Calculated properties

Crystal  Symmetry  Case  Method  Remark  Result
MnTaP  Pnma, #62  -  r²SCAN  -  largest spin moment within a sphere 2.31 μB; mean spin splitting in the top 1 eV of filled states 0.102 eV; mean spin splitting in the bottom 1 eV of empty states 0.075 eV; largest spin polarisation of a current 11 %
InCo2Y3  P4/mmm, #123  -  r²SCAN  -  shear modulus 44.6 GPa; Young's modulus 110 GPa; Poisson ratio 0.24; density 6.28 g/cm³; hydrostatic bulk modulus 69.3 GPa; universal anisotropy index 0.13
MgHfRuRh  F-43m  -  PET-MAD-S 1.6 (machine-learned potential)  -  shear modulus (Hill average) 84.01 GPa; Young's modulus (Hill average) 213.4 GPa; elastic constant C11 287.5 GPa; elastic constant C12 88.25 GPa; elastic constant C44 74.95 GPa; Poisson's ratio (Hill average) 0.270
Lu4Sr3O9  R3, #146  conduction-band electrons  r2SCAN + spin-orbit coupling  -  highest power factor over relaxation time (300 K) 2.7 ×10¹⁰ W/(m K² s); highest power factor over relaxation time (600 K) 7.3 ×10¹⁰ W/(m K² s); highest power factor over relaxation time (900 K) 13 ×10¹⁰ W/(m K² s)
SnSe5  C2/m  holes  HSE06 + spin-orbit coupling  -  Seebeck coefficient at 300 K (doping 1e+18 per cm³) 545 μV/K; Seebeck coefficient at 300 K (doping 1e+19 per cm³) 350 μV/K; Seebeck coefficient at 300 K (doping 1e+20 per cm³) 173 μV/K; Seebeck coefficient at 300 K (doping 1e+21 per cm³) 46 μV/K
4H-SiC  P63mc  Be on Si's site, site 2b at 1/3 2/3 0.25, in the growth that favours it most  r2SCAN with HSE06 band edges  further charges may be stable  formation energy with Fermi level in mid gap 2.63 eV
Ti3Sc2N4  P-3m1, #164  on the lattice of Sc2Hf3N4  GGA-PBEsol  -  resistivity from phonons at 300 K (in the basal plane) 83.71 μΩ cm; resistivity from phonons at 300 K (along c) 101.1 μΩ cm; electron-phonon coupling constant λ 0.550; electrons' mean free path at 300 K 2.411 nm
NaHf2(AsO4)3  R-3c  neutral O vacancy, site 36f at 0.01 0.19 0.19, O-rich  r²SCAN  -  formation energy 2.92 eV
Zn3PtBa  I4mm, #107  -  PET-OMAD-S (machine-learned potential)  -  lowest optical phonon at the zone centre (negative if imaginary) 63.59 cm⁻¹
Sn3Sb2Te2  R-3m, #166  -  vdW-DF3-opt2  -  formation energy -0.08 eV/atom
BiAgP2S6  P-1, #2  conduction-band electrons  r2SCAN + spin-orbit coupling  The undoped crystal's own electrons and holes change the coefficient by 10 μV/K or more up to 10¹⁸ per cm³ at 900 K, and the second set's often at heavier doping and lower temperature too. Those values hang on the gap, and on giving electrons and holes the same relaxation time. r2SCAN usually makes a gap too narrow. HSE06 gives these bands a gap of 1.56 eV  Seebeck coefficient at 600 K (doping 1e+18 per cm³) -531 μV/K; Seebeck coefficient at 600 K (doping 1e+19 per cm³) -335 μV/K; Seebeck coefficient at 600 K (doping 1e+20 per cm³) -158 μV/K; Seebeck coefficient at 600 K (doping 1e+21 per cm³) -38 μV/K
Hf12In3Bi  P4/mmm  -  r²SCAN  -  interband ε2 (3 eV) 14; interband ε2 (5 eV) 8.4
Mo2La2O9  P1, #1  -  r²SCAN  signs depend on the cell's orientation  Pockels coefficient (r52) 1.61 pm/V; Pockels coefficient (r41) 1.60 pm/V; Pockels coefficient (r23) 1.55 pm/V; Pockels coefficient (r21) -1.39 pm/V; Pockels coefficient (r12) 1.26 pm/V; Pockels coefficient (r63) 1.08 pm/V
wurtzite CdS  P63mc, #186  valence-band holes  HSE06 + spin-orbit coupling  -  highest power factor over relaxation time (300 K) 11 ×10¹⁰ W/(m K² s); highest power factor over relaxation time (600 K) 33 ×10¹⁰ W/(m K² s); highest power factor over relaxation time (900 K) 58 ×10¹⁰ W/(m K² s)
PtSi2  Pnnm, #58  -  r²SCAN  -  superconducting gap 0.062 meV; London penetration depth 58 nm; coherence length 1300 nm; Sommerfeld coefficient with phonon enhancement 3.5 mJ/(K² mol of formula units); states of both spins at Fermi level 0.34 per eV per atom; plasma energy 4.1 eV
C3H5LiO2  P21/c, #14  -  r2SCAN+rVV10 shifted to the HSE06 gap  -  refractive index at long wavelengths 1.53; electronic permittivity 2.33; refractive index at 589 nm 1.54; birefringence at long wavelengths 0.099; birefringence at 589 nm 0.105; Abbe number 66
Ca5Ge3O11  P-1, #2  N substituting for O (NO), site 2i at 0.37 0.34 0.42  r2SCAN with HSE06 band edges  -  zero phonon line (electron capture at charge 0) 3.59 eV; relaxation energy (electron capture at charge 0) 1.36 eV; mean phonon energy (electron capture at charge 0) 58 meV; lower bound on the Huang Rhys factor (electron capture at charge 0) 23.4; classical barrier to nonradiative capture (electron capture at charge 0) 0.92 eV; emission peak if radiative (electron capture at charge 0) 2.24 eV
Mn12Ge5  R32  -  r²SCAN  -  log moment slope with log volume 0.79; hydrostatic bulk modulus 70.7 GPa
OsAlPb2O6  Fm-3m, #225  -  r²SCAN  -  magnetisation 0.00 T
Mg5ZnO6  P-3m1  +2.25% biaxial strain in the (0001) plane, other dimensions held  HSE06+BSE  -  binding energy of the lowest direct exciton 0.634 eV; refractive index at 589 nm with excitons 1.918
monoclinic Ga2O3  -  In–Fe defect pair (InGa–FeGa)  HSE06  -  binding energy (positive if they attract) (Fe_Ga(+1) + In_Ga(0) → Fe_Ga–In_Ga(+1)) 0.04 eV; binding energy (positive if they attract) (Fe_Ga(0) + In_Ga(0) → Fe_Ga–In_Ga(0)) 0.00 eV; binding energy (positive if they attract) (Fe_Ga(-1) + In_Ga(0) → Fe_Ga–In_Ga(-1)) 0.02 eV
CuRb3Ge4  Pmmn, #59  -  r²SCAN  -  hole mass (along c) 0.20 m_e; hole mass (along a) 2.4 m_e
Zn2PtMg  I4/mmm, #139  -  PBEsol + spin-orbit coupling  -  phonon energy below which half of the resistivity at 77 K lies 9.7 meV
ordered Ta0.25Nb0.75C  Cmmm, #65  -  r²SCAN  -  resistivity at 300 K of a square wire 8 nm wide in r2SCAN 29.2 μΩ cm
CuIrNi  Cmcm, #63  -  r²SCAN  -  plasma frequency 4.50 eV; rms Fermi velocity 3.23 ×10⁵ m/s; resistivity times mean free path 8.89 ×10⁻¹⁶ Ω m²; lowest plasma frequency 3.34 eV; highest plasma frequency 5.26 eV; resistivity times mean free path along best axis 6.83 ×10⁻¹⁶ Ω m²
ZrRhPdGa  I-4m2  -  r²SCAN  -  states at the Fermi level 0.15 per eV per atom
ZrI3  P63/mcm  -  PBEsol + spin-orbit coupling  -  highest phonon energy 26 meV
Sc2MnPtC  P4/mmm  -  r²SCAN  -  colour CIELAB (L*) 70; colour CIELAB (a*) 3; colour CIELAB (b*) 1; colour CIELAB (C*) 4
ZnIn5  Pmma, #51  -  HSE12s  -  volume 25.2 Å³/atom
Ta4MoMn  P4/mmm  -  r²SCAN  metallic, and in good metals electrons carry most of the heat  bulk over shear modulus 2.50; longitudinal sound speed 4.87 km/s; transverse sound speed 2.49 km/s; mean sound speed 2.78 km/s; Debye temperature 327 K; minimum lattice thermal conductivity 0.85 W/(m K)
CrVTi  I4mm, #107  -  r²SCAN  -  plasma frequency 4.02 eV; rms Fermi velocity 3.15 ×10⁵ m/s; resistivity times mean free path 10.1 ×10⁻¹⁶ Ω m²; lowest plasma frequency 2.87 eV; highest plasma frequency 4.49 eV; resistivity times mean free path along best axis 7.86 ×10⁻¹⁶ Ω m²
TiPb4O6  Cc, #9  -  r²SCAN  -  theoretical band gap 2.78 eV